First-principles data

crystal; symmetry; theory; remark; result
TaC; Immm, #71; DFT (PBEsol); -; "unit cell volume 43.87 Å³; number of atoms in the cell 4"
Ta2Nb3N5; C2/m; r2SCAN meta-GGA; -; "cell volume V 215.4 Å³; number of formula units Z 2"
SrCrO4; I4_1/amd, #141; RPBE; -; "conventional cell volume 406.2 Å³; number of atoms in the cell 24; volume per atom 16.93 Å³"
Ga3Al2As3Sb2; Cm, #8; r2SCAN meta-GGA; -; "conventional cell volume 503.1 Å³; number of atoms in the cell 20; volume per atom 25.16 Å³"
Ce2Cu2O2TeS; Imma; SOGGA; -; unit cell volume (Z = 4) 537.1 Å³
Fe3Ni2; P-3m1; r2SCAN meta-GGA; -; unit-cell volume (5 atoms) 63.95 Å³
Hf2InN; P6_3/mmc, #194; SevenNet-0 (machine-learned potential); -; "conventional cell volume 136.4 Å³; number of formula units Z 2"
Mg4CuAl; I422; N12; -; "unit cell volume (12 atoms) 229.1 Å³; volume per atom 19.09 Å³"
MoO2; Pa-3, #205; r2SCAN meta-GGA; -; "volume of the conventional unit cell 125.4 Å³; number of formula units Z 4; volume per atom 10.45 Å³"
Mn5Co6Ga; Cmmm, #65; MACE-MPA-0 (machine-learned potential); -; unit cell volume (Z = 2) 285.5 Å³
anti-ReO3 Cu3N; -; AM05; -; "unit-cell volume 54.26 Å³; number of formula units Z 1; volume per atom 13.57 Å³"
Ag2CuNTe4; I-4; PET-MAD-S 1.6 (machine-learned potential); doubtful: it relaxed to a cell whose proportions differ from the given one's by over 8%; "volume of the unit cell 407.1 Å³; number of formula units Z 2"
MnZnS2; P4/mmm; r2SCAN meta-GGA; -; "conventional cell volume (4 atoms) 67.69 Å³; volume per atom 16.92 Å³"
Co2Ni3Si10; Immm, #71; MACE-MPA-0 (machine-learned potential); -; "cell volume 396.5 Å³; number of atoms in the cell 30"
Mg6S5Se; R3m, #160; r2SCAN meta-GGA; -; unit cell volume (hexagonal axes, Z = 3) 833.4 Å³
Ca2HfSnO6; C2/m, #12; vdW-DF-cx; -; "volume of the conventional unit cell 257.4 Å³; number of atoms in the cell 20; volume per atom 12.87 Å³"
AlCu2; I4/mmm; PET-OMAD-S (machine-learned potential); -; cell volume (Z = 2) 73.38 Å³
Cs2NaFeF6; Fm-3m; DFT (PBEsol); -; "unit cell volume 658.5 Å³; number of atoms in the cell 40"
RbCdCl3; Pnma, #62; r2SCAN+rVV10; -; conventional cell volume (Z = 4) 531.4 Å³
RbZn2Bi2; P4/nmm; r2SCAN+rVV10; -; volume of the conventional unit cell (10 atoms) 281.9 Å³
HfSiN2O; Cc, #9; DFT-LDA; -; "cell volume V (Z = 4) 295.9 Å³; volume per atom 14.79 Å³"
NaLuTe2; R-3m, #166; r2SCAN meta-GGA; -; "unit cell volume (hexagonal axes, Z = 3) 367.8 Å³; volume per atom 30.65 Å³"
Ti2Rh2ZnCu; C2/m, #12; PET-OMat-S (machine-learned potential); -; "unit-cell volume 176.9 Å³; number of atoms in the cell 12; volume per atom 14.74 Å³"
Bi3SbO4Br4; I4mm, #107; DFT-LDA; -; "unit cell volume (Z = 2) 469.5 Å³; volume per atom 19.56 Å³"
HfSnS4; P21; PET-OMAD-S (machine-learned potential); -; "volume of the unit cell (Z = 2) 253.6 Å³; volume per atom 21.13 Å³"
Sr2VMoO6; Fm-3m; DFT (PBEsol); "not the ground state; doubtful"; cell volume (40 atoms) 467.2 Å³
Al5P2As2Sb; I-4m2; PET-OMAD-S (machine-learned potential); -; "cell volume 459.3 Å³; number of formula units Z 2"
MoBiAs; Cmc2_1, #36; HSE06 hybrid DFT; -; unit cell volume (12 atoms) 243.8 Å³
CoIrAl2; P4/mmm, #123; DFT (PBE); -; "volume of the unit cell (Z = 1) 50.85 Å³; volume per atom 12.71 Å³"
V3Te; Pm-3n, #223; r2SCAN+rVV10; -; "unit cell volume 115.4 Å³; number of formula units Z 2; volume per atom 14.43 Å³"
MoRuSi; F-43m; rev-vdW-DF2; -; unit-cell volume (12 atoms) 195.8 Å³
benjaminite Ag3Bi7S12; -; r2SCAN meta-GGA; -; "volume of the conventional unit cell (44 atoms) 1081 Å³; volume per atom 24.57 Å³"